C-type yttrium(III) oxide, Ga on the Y site (GaY), site 8a at 0 0 0, in the growth that favours it most by r2SCAN with HSE06 band edges => formation energy at the VBM for charge state +3 0.01 eV, formation energy at the VBM for charge state +1 0.65 eV, formation energy at the VBM for charge state 0 1.56 eV, formation energy at the VBM for charge state -1 6.74 eV, formation energy at the VBM for charge state -2 10.93 eV
magnesium scandium sulfide (Fd-3m, cubic), F on the S site (FS), in the growth that favours it most by r2SCAN with HSE06 band edges => formation energy at the VBM for charge state +1 -0.71 eV, formation energy at the VBM for charge state 0 1.88 eV
ordered inverse spinel magnesium gallium oxide (P4<sub>1</sub>22, tetragonal), Li on the Mg site (LiMg), in the growth that favours it most by r2SCAN with HSE06 band edges => formation energy at the VBM for charge state 0 1.78 eV, formation energy at the VBM for charge state -1 3.31 eV
marcasite-type RuP2 (Pnnm), C on P's site, in the growth that favours it most by r2SCAN with HSE06 band edges (remark: further charges may be stable) => formation energy at the VBM for charge state +3 3.30 eV, formation energy at the VBM for charge state +2 2.75 eV, formation energy at the VBM for charge state +1 2.33 eV, formation energy at the VBM for charge state -1 3.74 eV
Ag2BeSnSe4 (I-4), Al on Be's site, in the growth that favours it most by r2SCAN+rVV10 with HSE06 band edges => formation energy at the VBM for charge state +1 -0.45 eV, formation energy at the VBM for charge state 0 0.97 eV, formation energy at the VBM for charge state -1 2.77 eV
gallium aluminum phosphide GaAl<sub>2</sub>P<sub>3</sub> (Cc, monoclinic), C on the P site (CP), site 4a at 0.38 0.25 0.63, in the growth that favours it most by r2SCAN with HSE06 band edges => formation energy at the VBM for charge state 0 2.23 eV, formation energy at the VBM for charge state -1 2.31 eV
BaO<sub>8</sub>P<sub>2</sub>Si (C2/m, monoclinic), vacancy on the Si sublattice (VSi), in the growth that favours it most by r2SCAN with HSE06 band edges (remark: further charges may be stable) => formation energy at the VBM for charge state -2 13.11 eV, formation energy at the VBM for charge state -3 15.20 eV, formation energy at the VBM for charge state -4 19.65 eV
lanthanum yttrium oxide LaY<sub>3</sub>O<sub>6</sub> (C2, monoclinic), N on the O site (NO), site 4c at 0.16 0.41 0.02, in the growth that favours it most by r2SCAN with HSE06 band edges (remark: further charges may be stable) => formation energy at the VBM for charge state +2 -1.31 eV, formation energy at the VBM for charge state 0 2.00 eV, formation energy at the VBM for charge state -1 4.29 eV
rhombohedral KP3Zn4 (R-3m), Al on the Zn site, Wyckoff position 6c at (0, 0, 0.41), growth conditions giving the defect its lowest formation energy by r2SCAN with HSE06 band edges (remark: further charges may be stable) => formation energy at the VBM for charge state +1 -0.29 eV, formation energy at the VBM for charge state 0 0.90 eV
beta-K2SO4-type dibarium silicate, Al on the Si site (AlSi), in the growth that favours it most by r2SCAN with HSE06 band edges (remark: further charges may be stable) => formation energy at the VBM for charge state 0 1.23 eV, formation energy at the VBM for charge state -1 2.34 eV
B<sub>2</sub>BeNa<sub>2</sub>O<sub>5</sub> (C2/c, monoclinic), Si on the B site (SiB), in the growth that favours it most by r2SCAN with HSE06 band edges => formation energy at the VBM for charge state +1 -2.56 eV, formation energy at the VBM for charge state 0 2.46 eV, formation energy at the VBM for charge state -1 6.79 eV
Al<sub>3</sub>As<sub>2</sub>CuSe<sub>2</sub> (P-4m2, tetragonal), Mg on the Al site (MgAl), site 2f at 0.5 0.5 0.25, in the growth that favours it most by r2SCAN with HSE06 band edges => formation energy at the VBM for charge state 0 1.45 eV, formation energy at the VBM for charge state -1 1.59 eV